Simulation summary

| Compound | Space group | Functional | Result |
|---|---|---|---|
| tetragonal TiAg₅ | P4/mmm | mBEEF | cell volume V (Z = 1) 103.3 Å³; volume per atom 17.21 Å³ |
| orthorhombic Ni₃Zn₃Ge₂ | Pmm2 | GGA-PBEsol | cell volume V 100.8 Å³; number of atoms in the cell 8 |
| La2Si2Sb | R-3m | r²SCAN | cell volume V (hexagonal axes) 401.4 Å³; number of atoms in the cell 15 |
| tetragonal Fe₄Ni₅Rh₄ | I4/m | r²SCAN | cell volume V (26 atoms) 317.7 Å³ |